{"compound": "triclinic Na2Os4O7(SeO3)4", "space_group": "P-1, no. 2", "method": "DFT (r2SCAN)", "energy above hull [meV/atom]": 0.0, "cohesive energy [eV/atom]": 4.50, "density [g/cm³]": 6.21, "formation energy with spin-orbit coupling [eV/atom]": -1.101}
{"compound": "orthorhombic HgCd2Te3", "space_group": "Cmc21, no. 36", "method": "r²SCAN+rVV10", "energy above hull [meV/atom]": 8, "cohesive energy [eV/atom]": 2.21, "density [g/cm³]": 6.45, "formation energy with spin-orbit coupling [eV/atom]": -0.390}
{"compound": "rhombohedral CrV2MoO6", "space_group": "R3, no. 146", "method": "r²SCAN+U", "energy above hull [meV/atom]": 15, "density [g/cm³]": 5.48}
{"compound": "K2CdGe2O6", "space_group": "C2221", "method": "DFT (r2SCAN)", "energy above hull [meV/atom]": 2, "cohesive energy [eV/atom]": 4.32, "density [g/cm³]": 3.91}